DFT (r2SCAN) run on Sr₂HfSnO₆ in R-3 finished: conventional cell volume (hexagonal axes) = 404.4 Å³, number of atoms in the cell = 30